Computed values

We ran rVV10 on Rb2HCl in P4/mmm, no. 123 and found that its θD from elastic constants is 190.6 K. We ran r2SCAN on HfV4 in C2/m, no. 12 (remark: doubtful: it relaxed to a cell whose proportions differ from the given one's by over 8%) and found that its θD from elastic constants is 279.5 K. We ran HSE06 on BaZnInGa2 in Imm2, no. 44 and found that its θD from elastic constants is 259.6 K. When MgCd3HgTe5 in R3m, no. 160 is calculated with PBEsol, the θD from elastic constants is 157.3 K. When MgSc2O in R3m, no. 160 is calculated with PBEsol, the θD from elastic constants is 343.6 K. We ran HSE06 on ZnSiO3 in R3c and found that its θD from elastic constants is 857.9 K. When Ca2LaPt2PdGe3 in Amm2, no. 38 is calculated with PBEsol, the θD from elastic constants is 263.4 K. When HfV2Si6 in C222, no. 21 is calculated with PBEsol, the θD from elastic constants is 645.1 K. We ran CHGNet 0.3.0 (machine-learned potential) on Mg2NbO3 in C2/m and found that its θD from elastic constants is 426.2 K. When Zn3SnS2Se2 in Cmmm, no. 65 is calculated with PBEsol, the θD from elastic constants is 308.4 K. We ran PBEsol on NbIrZn in P-6m2, no. 187 and found that its θD from elastic constants is 309.6 K. When Y2FeNiGe4 in Amm2, no. 38 is calculated with r2SCAN, the θD from elastic constants is 289.3 K. We ran PBEsol on W2RuPt in I4/mmm, no. 139 and found that its θD from elastic constants is 417.6 K. When CdZn7S7Se in P3m1, no. 156 is calculated with PBEsol, the θD from elastic constants is 318.4 K. When ordered Rb0.5K0.5O in Aem2, no. 39 (superlattice period 1 + 1) is calculated with SevenNet-0 (machine-learned potential), the θD from elastic constants is 268.6 K. When TaRhNiCu in I-4m2, no. 119 is calculated with PBEsol, the θD from elastic constants is 376.3 K. We ran HSE06 on WGeSi in Cmmm, no. 65 and found that its θD from elastic constants is 563.4 K. We ran SevenNet-l3i5 (machine-learned potential) on Ba2Mn2Ni2Sb3As in C2, no. 5 and found that its θD from elastic constants is 180.5 K. When CaGa2O4 in P21/m is calculated with PBEsol, the θD from elastic constants is 539.3 K. We ran r2SCAN on BaSnO3 in Cmcm, no. 63 and found that its θD from elastic constants is 431.6 K. In experiments on BaSnO3 (cubic, Pm-3m), the Debye temperature is 522 K (ceramic, from elastic constants). When Sc3SnTe2 in Immm, no. 71 is calculated with HSE06, the θD from elastic constants is 301.2 K. We ran PBEsol on InAl2P2Bi in I-4m2, no. 119 and found that its θD from elastic constants is 292.7 K. When Pd4CuSn in C2/m, no. 12 is calculated with PBEsol, the θD from elastic constants is 258.4 K. We ran PBEsol on Sc4As3Te in Cmmm, no. 65 and found that its θD from elastic constants is 389.8 K. When Pd2PtAl in P4/mmm, no. 123 is calculated with LDA, the θD from elastic constants is 325.6 K. We ran PBEsol on ordered YSn0.5Ge0.5 in C2/m, no. 12 (superlattice period 2 + 2) and found that its θD from elastic constants is 312.5 K. When Rh3Ga2S2 in R-3m, no. 166 is calculated with PBEsol, the θD from elastic constants is 378.3 K. We ran PBEsol on YSc2Ge4 in Immm, no. 71 (in the unit cell of YSc2Si4) and found that its θD from elastic constants is 382.5 K. When Na3AgAu2F6 in C2/m, no. 12 is calculated with r2SCAN, the θD from elastic constants is 180.0 K. We ran PBEsol on SrLi2Pt in Cmcm, no. 63 and found that its θD from elastic constants is 204.0 K. When Y3SeP2 in Immm, no. 71 is calculated with PBEsol, the θD from elastic constants is 406.2 K. We ran PBEsol on HfTaVSi6 in P2, no. 3 and found that its θD from elastic constants is 577.2 K.